DFT results

1. francium lanthanum fluoride (FrLaF₄) (Pnma), 300 K: DFT (r2SCAN) κ_lat 1.6 W/(m·K), lattice thermal conductivity without isotope scattering 1.6 W/(m·K), κ_L at 100 nm grain size 1.3 W/(m·K), lattice contribution to the thermal diffusivity 0.79 mm²/s, ρc_v 2.03 MJ/(m³ K), heat-capacity-weighted anharmonic linewidth (% of frequency) 4.6
2. YSi₃N₅ (P2₁2₁2₁), 300 K: DFT (r2SCAN) κ_lat 4.5 W/(m·K), lattice thermal conductivity without isotope scattering 4.5 W/(m·K), κ_L at 100 nm grain size 3.2 W/(m·K), lattice contribution to the thermal diffusivity 2.0 mm²/s, ρc_v 2.19 MJ/(m³ K), heat-capacity-weighted anharmonic linewidth (% of frequency) 1.2
3. strontium rhodium ruthenium oxide (Sr₂RhRuO₆) (R-3), 300 K: DFT (r2SCAN) κ_lat 2.1 W/(m·K), lattice thermal conductivity without isotope scattering 2.1 W/(m·K), κ_L at 100 nm grain size 2.0 W/(m·K), lattice contribution to the thermal diffusivity 0.75 mm²/s, ρc_v 2.77 MJ/(m³ K), heat-capacity-weighted anharmonic linewidth (% of frequency) 4.8
4. chromium antimony triselenide (Pnma), 300 K: r2SCAN+rVV10 κ_lat 2.3 W/(m·K), lattice thermal conductivity without isotope scattering 2.4 W/(m·K), κ_L at 100 nm grain size 1.7 W/(m·K), lattice contribution to the thermal diffusivity 1.4 mm²/s, ρc_v 1.67 MJ/(m³ K), heat-capacity-weighted anharmonic linewidth (% of frequency) 1.5
5. K₂Co(H₂P₂O₇)₂·2H₂O (P-1), 300 K: r2SCAN+U κ_lat 1.2 W/(m·K), lattice thermal conductivity without isotope scattering 1.2 W/(m·K), κ_L at 100 nm grain size 1.1 W/(m·K), lattice contribution to the thermal diffusivity 0.60 mm²/s, ρc_v 1.98 MJ/(m³ K)
6. gold indium sulfide (AuInS₂) (R-3m), 600 K: DFT (r2SCAN) κ_lat 4.6 W/(m·K), lattice thermal conductivity without isotope scattering 4.6 W/(m·K), κ_L at 100 nm grain size 3.0 W/(m·K), lattice contribution to the thermal diffusivity 2.7 mm²/s, ρc_v 1.70 MJ/(m³ K), heat-capacity-weighted anharmonic linewidth (% of frequency) 3.7
7. bismuth nickel oxide (Bi₂NiO₆) (P4₂/mnm), 600 K: r2SCAN+U κ_lat 4.9 W/(m·K), lattice thermal conductivity without isotope scattering 5.0 W/(m·K), κ_L at 100 nm grain size 3.7 W/(m·K), lattice contribution to the thermal diffusivity 1.6 mm²/s, ρc_v 3.08 MJ/(m³ K), heat-capacity-weighted anharmonic linewidth (% of frequency) 3.3
8. Hf3GeO8 (P-43m), at 600 K: DFT (r2SCAN) κ_lat 3.5 W/(m·K), lattice thermal conductivity without isotope scattering 3.6 W/(m·K), κ_L at 100 nm grain size 2.8 W/(m·K), lattice contribution to the thermal diffusivity 1.0 mm²/s, ρc_v 3.56 MJ/(m³ K), heat-capacity-weighted anharmonic linewidth (% of frequency) 4.5
9. MnIn2SnO6 (R3), at 600 K: r2SCAN+U lattice thermal conductivity along the a axis 4.6 W/(m·K), κ_lat (b axis) 4.6 W/(m·K), lattice thermal conductivity along the c axis 4.5 W/(m·K)
10. Al2Te5 (I4/m), at 600 K: r2SCAN+rVV10 κ_lat 1.5 W/(m·K), lattice thermal conductivity without isotope scattering 1.5 W/(m·K), κ_L at 100 nm grain size 1.1 W/(m·K), lattice contribution to the thermal diffusivity 1.2 mm²/s, ρc_v 1.28 MJ/(m³ K), heat-capacity-weighted anharmonic linewidth (% of frequency) 2.5
11. bismuth aluminum oxide (BiAlO₃) (Pcca), 600 K: DFT (r2SCAN) lattice thermal conductivity along the a axis 3.3 W/(m·K), κ_lat (b axis) 2.4 W/(m·K), lattice thermal conductivity along the c axis 1.5 W/(m·K)
12. MnCu₂GeTe₂S₂ (C2), 300 K: DFT (r2SCAN) lattice thermal conductivity along the a axis 4.7 W/(m·K), κ_lat (b axis) 4.7 W/(m·K), lattice thermal conductivity along the c axis 4.8 W/(m·K)
13. chalcopyrite ZnGeAs2 (I-42d), at 300 K: DFT (r2SCAN) κ_lat 20 W/(m·K), lattice thermal conductivity without isotope scattering 20 W/(m·K), κ_L at 100 nm grain size 7.9 W/(m·K), lattice contribution to the thermal diffusivity 11 mm²/s, ρc_v 1.72 MJ/(m³ K), heat-capacity-weighted anharmonic linewidth (% of frequency) 0.69 [experimental value: thermal conductivity 0.11 W/(cm K), or 11 W/(m K) (300 K)]
14. ordered Mg₀.₇₅Cd₀.₂₅O (Pmn2₁), 600 K: DFT (r2SCAN) κ_lat 9.7 W/(m·K), lattice thermal conductivity without isotope scattering 9.8 W/(m·K), κ_L at 100 nm grain size 5.8 W/(m·K), lattice contribution to the thermal diffusivity 3.2 mm²/s, ρc_v 3.00 MJ/(m³ K), heat-capacity-weighted anharmonic linewidth (% of frequency) 1.8
15. protactinium(V) oxybromide (C2/m), 300 K: r2SCAN+rVV10 κ_lat 1.2 W/(m·K), lattice thermal conductivity without isotope scattering 1.2 W/(m·K), κ_L at 100 nm grain size 1.1 W/(m·K), lattice contribution to the thermal diffusivity 0.91 mm²/s, ρc_v 1.33 MJ/(m³ K), heat-capacity-weighted anharmonic linewidth (% of frequency) 4.5
16. Ca₅N₂S₂ (C2/m), 300 K: DFT (r2SCAN) lattice thermal conductivity along the a axis 4.0 W/(m·K), κ_lat (b axis) 4.6 W/(m·K), lattice thermal conductivity along the c axis 3.5 W/(m·K)
17. cadmium dichloride (R-3m), 300 K: r2SCAN+rVV10 lattice thermal conductivity along the a axis 3.6 W/(m·K), κ_lat (b axis) 3.6 W/(m·K), lattice thermal conductivity along the c axis 0.89 W/(m·K)
18. HP-potassium triborate, 300 K: DFT (r2SCAN) lattice thermal conductivity along the a axis 2.6 W/(m·K), κ_lat (b axis) 2.8 W/(m·K), lattice thermal conductivity along the c axis 3.8 W/(m·K)
19. calcium selenite (Pnma), 600 K: DFT (r2SCAN) lattice thermal conductivity along the a axis 2.4 W/(m·K), κ_lat (b axis) 2.8 W/(m·K), lattice thermal conductivity along the c axis 2.6 W/(m·K)
20. yttrium hafnium sulfide (Y₂HfS₅) (Pnma), 600 K: DFT (r2SCAN) κ_lat 1.8 W/(m·K), lattice thermal conductivity without isotope scattering 1.8 W/(m·K), κ_L at 100 nm grain size 1.4 W/(m·K), lattice contribution to the thermal diffusivity 0.89 mm²/s, ρc_v 2.00 MJ/(m³ K), heat-capacity-weighted anharmonic linewidth (% of frequency) 3.7
21. rhombohedral lanthanum tungsten nitride, 300 K: DFT (r2SCAN) κ_lat 7.5 W/(m·K), lattice thermal conductivity without isotope scattering 7.5 W/(m·K), κ_L at 100 nm grain size 5.7 W/(m·K), lattice contribution to the thermal diffusivity 3.1 mm²/s, ρc_v 2.45 MJ/(m³ K), heat-capacity-weighted anharmonic linewidth (% of frequency) 1.8
22. lead palladium fluoride (PbPdF₄) (I4/mcm), 300 K: DFT (r2SCAN) lattice thermal conductivity along the a axis 1.7 W/(m·K), κ_lat (b axis) 1.7 W/(m·K), lattice thermal conductivity along the c axis 2.3 W/(m·K)
23. MgZrNi2Sb2 (I-42d), at 300 K: DFT (r2SCAN) κ_lat 8.3 W/(m·K), lattice thermal conductivity without isotope scattering 8.5 W/(m·K), κ_L at 100 nm grain size 5.1 W/(m·K), lattice contribution to the thermal diffusivity 4.0 mm²/s, ρc_v 2.07 MJ/(m³ K), heat-capacity-weighted anharmonic linewidth (% of frequency) 0.67
24. ZnCaOSe (P6₃mc), 300 K: DFT (r2SCAN) lattice thermal conductivity along the a axis 5.9 W/(m·K), κ_lat (b axis) 5.9 W/(m·K), lattice thermal conductivity along the c axis 4.1 W/(m·K)
25. chalcopyrite MgGeSb₂, 300 K: r2SCAN+rVV10 κ_lat 8.0 W/(m·K), lattice thermal conductivity without isotope scattering 8.1 W/(m·K), κ_L at 100 nm grain size 3.6 W/(m·K), lattice contribution to the thermal diffusivity 6.4 mm²/s, ρc_v 1.26 MJ/(m³ K), heat-capacity-weighted anharmonic linewidth (% of frequency) 0.85
26. InCu₂BSe₄ (I-4), 600 K: DFT (r2SCAN) κ_lat 1.6 W/(m·K), lattice thermal conductivity without isotope scattering 1.6 W/(m·K), κ_L at 100 nm grain size 1.1 W/(m·K), lattice contribution to the thermal diffusivity 0.81 mm²/s, ρc_v 1.96 MJ/(m³ K), heat-capacity-weighted anharmonic linewidth (% of frequency) 7.1
27. Cs4BiSbCl12 (I41/amd), at 300 K: r2SCAN+rVV10 lattice thermal conductivity along the a axis 0.36 W/(m·K), κ_lat (b axis) 0.36 W/(m·K), lattice thermal conductivity along the c axis 0.41 W/(m·K)
28. SrBaNF (R3m), 300 K: DFT (r2SCAN) κ_lat 2.9 W/(m·K), lattice thermal conductivity without isotope scattering 2.9 W/(m·K), κ_L at 100 nm grain size 2.4 W/(m·K), lattice contribution to the thermal diffusivity 1.5 mm²/s, ρc_v 1.86 MJ/(m³ K), heat-capacity-weighted anharmonic linewidth (% of frequency) 5.8
29. samarium tribromide (Cmcm), 600 K: r2SCAN+rVV10 κ_lat 1.0 W/(m·K), lattice thermal conductivity without isotope scattering 1.0 W/(m·K), κ_L at 100 nm grain size 0.90 W/(m·K), lattice contribution to the thermal diffusivity 0.74 mm²/s, ρc_v 1.41 MJ/(m³ K), heat-capacity-weighted anharmonic linewidth (% of frequency) 5.3
30. FeP₃O₁₁ (C2/c), 300 K: r2SCAN+U κ_lat 2.8 W/(m·K), lattice thermal conductivity without isotope scattering 2.8 W/(m·K), κ_L at 100 nm grain size 2.1 W/(m·K), lattice contribution to the thermal diffusivity 1.4 mm²/s, ρc_v 1.94 MJ/(m³ K), heat-capacity-weighted anharmonic linewidth (% of frequency) 1.8
31. MgMn₂B₂O₆ (R-3), 300 K: r2SCAN+U lattice thermal conductivity along the a axis 4.6 W/(m·K), κ_lat (b axis) 4.6 W/(m·K), lattice thermal conductivity along the c axis 4.6 W/(m·K)
32. protactinium neptunium nitride (Pa₆NpN₁₂) (R-3), 600 K: DFT (r2SCAN) lattice thermal conductivity along the a axis 4.5 W/(m·K), κ_lat (b axis) 4.5 W/(m·K), lattice thermal conductivity along the c axis 4.9 W/(m·K)